formula & symmetry & method & result \\
\hline
RuPdSb & F$\bar{4}$3m, cubic & MS-B86bl & cell volume 220.1 Å³; number of formula units Z 4; volume per atom 18.34 Å³ \\
Ir2InGa & P4/mmm & HSE06 & cell volume 60.86 Å³; number of atoms in the cell 4 \\
Ti$_2$Co$_3$Al & R$\bar{3}$m, rhombohedral & BEEF-vdW & cell volume (hexagonal axes) 232.6 Å³; number of formula units Z 3; volume per atom 12.92 Å³ \\
SrRu$_2$Si$_2$ & I4/mmm, tetragonal & r2SCAN & cell volume 183.5 Å³; number of formula units Z 2 \\